DFT results

Ba4NpS6 (space group R-3c)
functional: r2SCAN+rVV10 shifted to the HSE06 gap
calculated absorption onset energy minus bandgap: 0.22 eV
optical absorption edge at 10 μm⁻¹ (direct transitions only): 3.69 eV
direct contribution to the absorption coefficient at 589 nm: 0.00 per μm
photovoltaic efficiency limit of a 0.5 μm film from direct optical transitions: 5.3 %

Ag2ScInSe4 (space group I-4, No. 82)
functional: r2SCAN+rVV10 shifted to the HSE06 gap
calculated absorption onset energy minus bandgap: 0.11 eV
optical absorption edge at 10 μm⁻¹ (direct transitions only): 2.83 eV
direct contribution to the absorption coefficient at 589 nm: 0.00 per μm
photovoltaic efficiency limit of a 0.5 μm film from direct optical transitions: 15.8 %

PdSnTe3 (space group C2/m, No. 12)
functional: r2SCAN+rVV10 shifted to the HSE06 gap
calculated absorption onset energy minus bandgap: 0.39 eV
optical absorption edge at 10 μm⁻¹ (direct transitions only): 1.50 eV
direct contribution to the absorption coefficient at 589 nm: 48 per μm
photovoltaic efficiency limit of a 0.5 μm film from direct optical transitions: 17.8 %

Rb3Cu3As2 (space group R-3m, No. 166)
functional: r2SCAN+rVV10 shifted to the HSE06 gap
calculated absorption onset energy minus bandgap: 0.11 eV
optical absorption edge at 10 μm⁻¹ (direct transitions only): 2.48 eV
direct contribution to the absorption coefficient at 589 nm: 0.24 per μm
photovoltaic efficiency limit of a 0.5 μm film from direct optical transitions: 18.3 %

CaAcTcN4 (space group P2_1/m, No. 11)
functional: r2SCAN shifted to the HSE06 gap
calculated absorption onset energy minus bandgap: 0.50 eV
optical absorption edge at 10 μm⁻¹ (direct transitions only): 3.38 eV
direct contribution to the absorption coefficient at 589 nm: 0.00 per μm
photovoltaic efficiency limit of a 0.5 μm film from direct optical transitions: 3.7 %

CsTl2VSe4 (space group I-42m)
functional: r2SCAN+rVV10 shifted to the HSE06 gap
calculated absorption onset energy minus bandgap: 0.02 eV
optical absorption edge at 10 μm⁻¹ (direct transitions only): 2.59 eV
direct contribution to the absorption coefficient at 589 nm: 0.00 per μm
photovoltaic efficiency limit of a 0.5 μm film from direct optical transitions: 13.8 %

V4O3F5 (space group Cm, No. 8)
functional: r2SCAN+U shifted to the HSE06 gap
calculated absorption onset energy minus bandgap: 0.16 eV
optical absorption edge at 10 μm⁻¹ (direct transitions only): 1.11 eV
direct contribution to the absorption coefficient at 589 nm: 26 per μm
photovoltaic efficiency limit of a 0.5 μm film from direct optical transitions: 26.3 %

RbK4AuP2 (space group P63/mmc)
functional: r2SCAN+rVV10 shifted to the HSE06 gap
calculated absorption onset energy minus bandgap: 0.50 eV
optical absorption edge at 10 μm⁻¹ (direct transitions only): 2.28 eV
direct contribution to the absorption coefficient at 589 nm: 3.8 per μm
photovoltaic efficiency limit of a 0.5 μm film from direct optical transitions: 20.9 %

LiNiPdO4 (space group Imma, No. 74)
functional: r2SCAN+U shifted to the HSE06 gap
calculated absorption onset energy minus bandgap: 0.38 eV
optical absorption edge at 10 μm⁻¹ (direct transitions only): 3.06 eV
direct contribution to the absorption coefficient at 589 nm: 0.00 per μm
photovoltaic efficiency limit of a 0.5 μm film from direct optical transitions: 11.5 %

C13H14CuN2O6 (space group P-1, No. 2)
functional: r2SCAN+rVV10 shifted to the HSE06 gap
calculated absorption onset energy minus bandgap: 0.00 eV
optical absorption edge at 10 μm⁻¹ (direct transitions only): 2.57 eV
direct contribution to the absorption coefficient at 589 nm: 0.00 per μm
photovoltaic efficiency limit of a 0.5 μm film from direct optical transitions: 14.6 %

LiPSe2 (space group Cc, No. 9)
functional: r2SCAN shifted to the HSE06 gap
calculated absorption onset energy minus bandgap: 0.14 eV
optical absorption edge at 10 μm⁻¹ (direct transitions only): 2.21 eV
direct contribution to the absorption coefficient at 589 nm: 6.9 per μm
photovoltaic efficiency limit of a 0.5 μm film from direct optical transitions: 25.0 %